Task: estimate the PET-OMat-S (machine-learned potential) result for CrNbF6 (space group P4/mmm) (remark: doubtful: it relaxed to a cell whose proportions differ from the given one's by over 8%).
Answer: conventional cell volume (8 atoms) 147.4 Å³

Task: estimate the EAM (force field) result for Fe3CoPdNi (space group Pm).
Answer: unit cell volume (6 atoms) 72.74 Å³ and volume per atom 12.12 Å³

Task: estimate the PET-MAD-S 1.6 (machine-learned potential) result for Sn4GeC3 (space group P-43m).
Answer: volume of the conventional unit cell 150.5 Å³ and number of atoms in the cell 8

Q: What does r2SCAN+U give for Mn2FeTaO6 (space group R3)?
A: The volume of the conventional unit cell (hexagonal axes, 30 atoms) is 334.8 Å³.

Task: estimate the r2SCAN result for LiFeH3 (space group Pm-3m).
Answer: volume of the unit cell 32.80 Å³, number of atoms in the cell 5 and volume per atom 6.560 Å³

Task: estimate the LDA result for HfWRuC (space group P-6m2).
Answer: conventional cell volume (Z = 2) 106.2 Å³

Q: What does HSE06 give for MgZn3W4O16 (space group C2)?
A: The unit-cell volume is 531.2 Å³ and the number of formula units Z is 2.

Q: What does PET-MAD-S 1.6 (machine-learned potential) give for TiIn3 (space group I4/mmm)?
A: The conventional cell volume is 167.9 Å³ and the number of formula units Z is 2.

Task: estimate the PET-MAD-S 1.6 (machine-learned potential) result for Ir2CuAl (space group P4mm).
Answer: unit cell volume (Z = 1) 53.04 Å³

Task: estimate the PBEsol result for Au4GeSiSb4 (space group Amm2).
Answer: unit-cell volume 459.8 Å³ and number of formula units Z 2

Q: What does r2SCAN give for Ca2Ge3 (space group Cmcm)?
A: The conventional cell volume is 481.8 Å³ and the number of formula units Z is 4.

Task: estimate the SevenNet-0 (machine-learned potential) result for SnSi11 (space group C222).
Answer: unit cell volume (24 atoms) 393.7 Å³ and volume per atom 16.41 Å³

Task: estimate the r2SCAN+rVV10 result for YAg2In (space group Fm-3m).
Answer: volume of the unit cell (Z = 4) 330.6 Å³

Q: What does PET-OMat-S (machine-learned potential) give for Ir4Pt3 (space group Imm2)?
A: The unit cell volume (14 atoms) is 209.4 Å³ and the volume per atom is 14.96 Å³.

Task: estimate the r2SCAN result for antifluorite sodium oxide.
Answer: cell volume (12 atoms) 164.8 Å³

Q: What does r2SCAN give for BaRh2B2 (space group Fddd)?
A: The unit cell volume is 640.4 Å³ and the number of atoms in the cell is 40.

Task: estimate the PBE result for Mg3Sn (space group I4/mmm).
Answer: unit cell volume (Z = 4) 365.9 Å³

Task: estimate the MEAM (force field) result for Mn3Co5 (space group Pmm2).
Answer: cell volume (Z = 1) 91.43 Å³

Task: estimate the r2SCAN result for Co7Sn8 (space group P2/m).
Answer: cell volume 257.2 Å³, number of atoms in the cell 15 and volume per atom 17.15 Å³

Task: estimate the r2SCAN+D4 result for Si2TeS (space group Pmc21).
Answer: unit cell volume 181.1 Å³, number of formula units Z 2 and volume per atom 22.64 Å³

Q: What does LDA give for AlB2-type zirconium diboride (space group P6/mmm)?
A: The conventional cell volume (Z = 1) is 29.59 Å³.

Q: What does r2SCAN give for Zr3GaC (space group Pm-3m)?
A: The volume of the unit cell (Z = 1) is 91.02 Å³ and the volume per atom is 18.20 Å³.

Q: What does MS0 give for CaZn2GaAl (space group I-4m2)?
A: The unit-cell volume (10 atoms) is 187.7 Å³.

Q: What does r2SCAN+rVV10 give for Cs2RaSrI6 (space group P21/c)?
A: The cell volume V is 1027 Å³ and the number of formula units Z is 2.